crystal  space group  case  method  remark  result
SrCd2P2  No. 164  electrons  r2SCAN+SOC  -  S (300 K, doping 1e+18 cm⁻³) -344 uV/K; S (300 K, doping 1e+19 cm⁻³) -198 uV/K; S (300 K, doping 1e+20 cm⁻³) -69 uV/K; S (300 K, doping 1e+21 cm⁻³) -40 uV/K
NiRu4Ir  No. 38  193Ir Mössbauer spectrum  r²SCAN  -  chemical isomer shift of Ir relative to iridium metal 1.06 mm/s
BaYAgO3  P21/m  at 600 K  r²SCAN  -  lattice thermal conductivity along the a axis within a single 100 nm grain 1.2 W/m-K; phonon thermal conductivity in the b direction inside one 100 nm grain 1.6 W/m-K; κ_L along c in a single 100 nm grain 1.3 W/m-K
P-3m1 PtTe2(0001) on Ia-3 Y2O3(110)  -  -  r2SCAN+rVV10  this method failed a lab check: work of separation  separation work 0.456 J/m2
Ce2InBr8  No. 12  -  r2SCAN+U  -  energy separation to the next valence band of the same spin 0.92 eV
Eu3(BO3)2  No. 15  neutral V_B center  r²SCAN  -  ΔM_tot per vacancy -3 Bohr magnetons
Rb4Fe2O5  No. 15  -  harmonic phonons in HSE06 (as a correction to r2SCAN's, with PBEsol+U's Born charges)  -  average vibrational frequency calculated with the HSE06 hybrid functional 236 cm⁻¹; E_ZPE from HSE06 phonons 43.9 meV/atom; lowest phonon frequency at cell-doubling wavevectors (HSE06, negative if imaginary) 23 cm⁻¹; phonon ω_max (HSE06) 772 cm⁻¹; ⟨F⟩_Fe (HSE06) 339.9 N/m
MgThN2  Pnma  -  r²SCAN  -  mean atomic volume 13.9 Å^3/atom